[rMS-RPBEl] AlB2-type TiB₂, As_Ti defect, 1/8 substitution (remark: doubtful: it includes the strain energy of another functional's geometry): substitution energy = 7.09 eV
[DFT-r2SCAN] niobium germanide Nb₂Ge (I4/mcm, no. 140), Hf_Nb defect, 1/16 substitution: substitution energy = -0.47 eV
[DFT-PBEsol] Cu2ZnSnS4 (I-42m), Bi substituting for Cu, 1 in 10: substitution energy = 2.52 eV
[DFT-HSE06] Hf3Zr4N7 (R3), Se substituting for N (site 2 of 3), 1 in 14 (remark: doubtful): substitution energy = 4.36 eV
[MACE-MPA-0 (machine-learned potential)] ZrNb3C4 (R-3m), Si substituting for C (next to 3 Nb and 3 Zr), 1 in 16: substitution energy = 2.63 eV
[MACE-MPA-0 (machine-learned potential)] CrMn2AuN (P2), Ag substituting for Au, 1 in 6 (remark: doubtful): substitution energy = 0.51 eV
[DFT-r2SCAN] Mn₂Fe₉Co₅ intermetallic (P4/mmm, no. 123), Au_Co defect (site 3 of 3), 1/10 substitution (remark: doubtful: it includes the strain energy of another functional's geometry): substitution energy = 1.25 eV
[optPBE-vdW] Sc₃CoAl₅ intermetallic (Amm2, no. 38), Ir_Co defect, 1/4 substitution: substitution energy = -1.26 eV